r2SCAN+U run on tetragonal Cl2 Co2 O4 Sr3 in I4/mmm finished: hull distance = 26 meV per atom, volumetric mass density = 4.75 g/cm^3
r2SCAN+rVV10 run on C8H5BrCl3N3 in P21/m finished: hull distance = 317 meV per atom, atomization energy per atom = 4.65 eV per atom, volumetric mass density = 2.05 g/cm^3
r2SCAN run on tetragonal Ag1 Co1 N1 Ni2 in P4/mmm finished: hull distance = 61 meV per atom, atomization energy per atom = 4.29 eV per atom, volumetric mass density = 8.94 g/cm^3
r2SCAN+rVV10 run on YTeI in Pmmn finished: hull distance = 4 meV per atom, atomization energy per atom = 4.42 eV per atom, volumetric mass density = 4.99 g/cm^3, formation energy per atom including spin-orbit coupling = -1.640 eV per atom